rhombohedral Al2 As1 In2 P3 in R3m | MACE-MPA-0 (machine-learned potential) | volume of the conventional unit cell (hexagonal axes) 579.1 Å³ | number of formula units Z 3 | volume per atom 24.13 Å³